Simulation summary

r²SCAN run on MnNiSn [Cmcm] finished: unit cell volume (12 atoms) = 182.8 Å³